At the DFT (r2SCAN) level, Pt3Ir2 (R-3m) shows a G-modulus of 104 GPa and an E of 279 GPa.

According to r2SCAN with HSE06 band edges, a beryllium interstitial (Be_i) in Be3ZnTe4 (P-43m) (Δμ at the growth limit of lowest defect ΔH_f) (remark: further charges may be stable) has a midgap formation energy of 3.40 eV.

According to r2SCAN with HSE06 band edges, a carbon substitutional on phosphorus (CP) in MgP4 (magnesium tetraphosphide) (P21/c) (Wyckoff position 4e (0.25, 0.21, 0.75), at the chemical potential limit most favorable to the defect) has a midgap formation energy of 2.10 eV.

At the DFT (r2SCAN) level, Zn11Sr3 (Immm) shows a Sr 4d PDOS at E_F (states/eV/Sr atom) of 0.65 and a Zn 3d PDOS at E_F (states/eV/Zn atom) of 0.006.